First-principles data

Task: estimate the LDA result for Cs2PbBr2ClI (space group I4mm) (remark: doubtful: it includes the strain energy of another functional's geometry).
Answer: energy of mixing ΔE_mix (reference states: Cs2PbBr3I and Cs2PbCl3I, both in space group I4mm) 16.07 meV/atom